wurtzite-derived beta-CuGaO$_{2}$; r2SCAN + spin-orbit coupling (remark: The undoped crystal's own electrons and holes change the coefficient by 10 μV/K or more up to 10²⁰ per cm³ at 600 K and up to 10²¹ at 900 K, and the second set's often at heavier doping and lower temperature too. Those values, of which some even have their sign reversed, hang on the gap, and on giving electrons and holes the same relaxation time. r2SCAN usually makes a gap too narrow. HSE06 gives these bands a gap of 1.53 eV; The holes are so heavy that they may hop rather than move in bands, which the calculation assumes); 300 K thermoelectric power (TEP) without doping -813 uV/K; 600 K thermoelectric power (TEP) without doping -417 uV/K; 900 K thermoelectric power (TEP) without doping -292 uV/K
ordered Mg$_{0.5}$Cd$_{0.5}$SnP$_{2}$ (I$\bar{4}$); r2SCAN + spin-orbit coupling; 900 K thermoelectric power (TEP) without doping -409 uV/K
CdZn4Se4S (Imm2); r2SCAN + spin-orbit coupling; 900 K thermoelectric power (TEP) without doping -659 uV/K
Y2ScIn3Te6 (C2/m); HSE06 + spin-orbit coupling; thermopower S (undoped, best-conducting direction, 300 K) -33 uV/K; thermopower S (undoped, best-conducting direction, 600 K) 92 uV/K; thermopower S (undoped, best-conducting direction, 900 K) 110 uV/K; intrinsic Seebeck coefficient along the second most conductive axis at room temperature 50 uV/K; intrinsic Seebeck coefficient along the second most conductive axis at 600 K -41 uV/K; intrinsic Seebeck coefficient along the second most conductive axis at 900 K -39 uV/K
BiRhO$_{3}$ (Pnma); HSE06 + spin-orbit coupling; thermopower S (undoped, a direction, 900 K) -490 uV/K; b-axis Seebeck coefficient α$_{b}$ (undoped, T = 900 K) 374 uV/K; c-axis Seebeck coefficient α$_{c}$ (undoped, T = 900 K) -303 uV/K
ordered Ba$_{0.5}$Ca$_{0.5}$Te$_{2}$ (P4/nbm); r2SCAN + spin-orbit coupling (remark: The undoped crystal's own electrons and holes change the coefficient by 10 μV/K or more up to 10¹⁹ per cm³ at 600 K and up to 10¹⁹ at 900 K, and the second set's often at heavier doping and lower temperature too. Those values, of which some even have their sign reversed, hang on the gap, and on giving electrons and holes the same relaxation time. r2SCAN usually makes a gap too narrow. HSE06 gives these bands a gap of 0.80 eV); thermopower S (undoped, a direction, 300 K) 20 uV/K; thermopower S (undoped, a direction, 600 K) -14 uV/K; thermopower S (undoped, a direction, 900 K) -24 uV/K; c-axis Seebeck coefficient α$_{c}$ (undoped, T = 300 K) 104 uV/K; c-axis Seebeck coefficient α$_{c}$ (undoped, T = 600 K) 41 uV/K; c-axis Seebeck coefficient α$_{c}$ (undoped, T = 900 K) -10 uV/K
LaNb$_{7}$O$_{12}$ (P2$_{1}$/c); r2SCAN + spin-orbit coupling (remark: The undoped crystal's own electrons and holes change the coefficient by 10 μV/K or more up to 10¹⁹ per cm³ at 600 K and up to 10²⁰ at 900 K, and the second set's often at heavier doping and lower temperature too. Those values hang on the gap, and on giving electrons and holes the same relaxation time. r2SCAN usually makes a gap too narrow. In the DFT code and without spin-orbit coupling, HSE06 gives these bands a gap of 1.21 eV); thermopower S (undoped, best-conducting direction, 300 K) 31 uV/K; thermopower S (undoped, best-conducting direction, 600 K) 105 uV/K; thermopower S (undoped, best-conducting direction, 900 K) 76 uV/K; intrinsic Seebeck coefficient along the second most conductive axis at room temperature 179 uV/K; intrinsic Seebeck coefficient along the second most conductive axis at 600 K 63 uV/K; intrinsic Seebeck coefficient along the second most conductive axis at 900 K 21 uV/K
defect chalcopyrite HgGa$_{2}$Se$_{4}$; HSE06 + spin-orbit coupling; 900 K thermoelectric power (TEP) without doping -728 uV/K
CaBiCuS$_{3}$ (P2$_{1}$/m); HSE06 + spin-orbit coupling; 600 K thermoelectric power (TEP) without doping -271 uV/K; 900 K thermoelectric power (TEP) without doping -149 uV/K
Li4RhH5 (I4/mmm); r2SCAN + spin-orbit coupling (remark: The undoped crystal's own electrons and holes change the coefficient by 10 μV/K or more up to 10²¹ per cm³ at 300 K, up to 10²¹ at 600 K and up to 10²¹ at 900 K, and the second set's often at heavier doping and lower temperature too. Those values, of which some even have their sign reversed, hang on the overlap, and on giving electrons and holes the same relaxation time. r2SCAN can close a real gap); 300 K thermoelectric power (TEP) without doping -1 uV/K; 600 K thermoelectric power (TEP) without doping -1 uV/K; 900 K thermoelectric power (TEP) without doping -2 uV/K
LaOSe (Cmce); HSE06 + spin-orbit coupling; 900 K thermoelectric power (TEP) without doping -127 uV/K
Ba$_{4}$As$_{2}$S (I$\bar{4}$2d); HSE06 + spin-orbit coupling; 900 K thermoelectric power (TEP) without doping -390 uV/K
SrIn$_{2}$N$_{2}$ (P6$_{3}$/mmc); r2SCAN + spin-orbit coupling (remark: The undoped crystal's own electrons and holes change the coefficient by 10 μV/K or more up to 10¹⁹ per cm³ at 900 K, and the second set's often at heavier doping and lower temperature too. Those values hang on the gap, and on giving electrons and holes the same relaxation time. r2SCAN usually makes a gap too narrow. HSE06 gives these bands a gap of 1.12 eV); 600 K thermoelectric power (TEP) without doping -271 uV/K; 900 K thermoelectric power (TEP) without doping -208 uV/K
tetragonal SrSi$_{2}$; r2SCAN + spin-orbit coupling (remark: The undoped crystal's own electrons and holes change the coefficient by 10 μV/K or more up to 10²¹ per cm³ at 300 K, up to 10²¹ at 600 K and up to 10²¹ at 900 K, and the second set's often at heavier doping and lower temperature too. Those values, of which some even have their sign reversed, hang on the overlap, and on giving electrons and holes the same relaxation time. r2SCAN can close a real gap. HSE06 gives these bands no gap); 300 K thermoelectric power (TEP) without doping -1 uV/K; 600 K thermoelectric power (TEP) without doping -2 uV/K; 900 K thermoelectric power (TEP) without doping -3 uV/K
ordered Cd$_{0.5}$Zn$_{0.5}$Te (I$\bar{4}$2d); r2SCAN + spin-orbit coupling; 900 K thermoelectric power (TEP) without doping -439 uV/K
Bi$_{3}$InTe$_{6}$ (R3m); r2SCAN + spin-orbit coupling (remark: The undoped crystal's own electrons and holes change the coefficient by 10 μV/K or more up to 10¹⁹ per cm³ at 300 K, up to 10²⁰ at 600 K and up to 10²⁰ at 900 K, and the second set's often at heavier doping and lower temperature too. Those values, of which some even have their sign reversed, hang on the gap, and on giving electrons and holes the same relaxation time. r2SCAN usually makes a gap too narrow. HSE06 gives these bands a gap of 0.03 eV); 300 K thermoelectric power (TEP) without doping -43 uV/K; 600 K thermoelectric power (TEP) without doping -64 uV/K